CaSF (C2/m, no. 12) by DFT (r2SCAN) => unit cell volume (12 atoms) 212.0 Å³, volume per atom 17.67 Å³
TlAl2F7 (Pmma, no. 51) by r²SCAN+rVV10 => volume of the unit cell 274.8 Å³, number of atoms in the cell 20
TlBiOSe (P4/mmm, no. 123) by DFT (PBE) => volume of the conventional unit cell (Z = 1) 96.90 Å³
HgTe4 (P3121, no. 152) by r²SCAN+rVV10 => cell volume V (Z = 3) 489.9 Å³
SrBr2 (C2/m, no. 12) by DFT (r2SCAN) => volume of the unit cell 641.2 Å³, number of formula units Z 6
BaCa2Zn2In2 (R-3m, no. 166) by DFT (r2SCAN) => volume of the conventional unit cell (hexagonal axes) 626.2 Å³, number of formula units Z 3
VSi5C6 (P3m1, no. 156) by r²SCAN+D3(BJ)-ATM => cell volume 125.8 Å³, number of atoms in the cell 12, volume per atom 10.48 Å³
Sr3PbN (Pnma, no. 62) by DFT (r2SCAN) => unit cell volume (20 atoms) 595.2 Å³, volume per atom 29.76 Å³
Ag5Au7Sb4O16 (P2, no. 3) by DFT (r2SCAN) => conventional cell volume 465.6 Å³, number of formula units Z 1, volume per atom 14.55 Å³
PbSnZnSe3 (P21/m, no. 11) by DFT (r2SCAN) => unit cell volume (12 atoms) 349.0 Å³
YBiO2S (P3m1) by DFT (PBEsol) => volume of the conventional unit cell 85.56 Å³, number of formula units Z 1
Hf2Rh (P-3m1, no. 164) by SevenNet-l3i5 (machine-learned potential) => conventional cell volume 113.7 Å³, number of formula units Z 2, volume per atom 18.96 Å³
ZnBeTe2 (I-42d, no. 122) by r²SCAN+rVV10 => unit cell volume (Z = 4) 401.1 Å³
Pd4PtTe (C2/m, no. 12) by DFT (PBEsol) => unit cell volume 187.7 Å³, number of atoms in the cell 12
hexagonal close-packed Lu by DFT (PBEsol) => unit-cell volume (2 atoms) 55.07 Å³
Ca4MgTe5 (Immm) by DFT (PBEsol) => unit cell volume 602.2 Å³, number of formula units Z 2, volume per atom 30.11 Å³
Pd12In3Ge (P4/mmm) by DFT (r2SCAN) => unit cell volume (16 atoms) 251.0 Å³
Li6V2OF11 (P1, no. 1) by r²SCAN+U => cell volume V 195.6 Å³, number of formula units Z 1, volume per atom 9.780 Å³
SrHfO3 (R-3, no. 148) by DFT (LDA) => cell volume V (hexagonal axes, Z = 6) 424.5 Å³, volume per atom 14.15 Å³
Hg3Mg6Se4S2Te3 (Cm, no. 8) by DFT (PBEsol) => cell volume (Z = 2) 1013 Å³
RuNb2O6 (Pbcn, no. 60) by DFT (r2SCAN) => volume of the unit cell 403.2 Å³, number of formula units Z 4, volume per atom 11.20 Å³
ZrMoSi (P-62m, no. 189) by MACE-MPA-0 (machine-learned potential) => unit cell volume 151.4 Å³, number of atoms in the cell 9
GaAl2P2As (Imm2, no. 44) by PET-OMAD-S (machine-learned potential) => unit cell volume (12 atoms) 253.8 Å³, volume per atom 21.15 Å³
Fr2DyAgF6 (Fm-3m) by DFT (r2SCAN) => volume of the unit cell 802.0 Å³, number of formula units Z 4